DFT results

r2SCAN run on amorphous Ge34Sn13Se53 (remark: a learned potential made the glass) finished: static relative permittivity = 24.243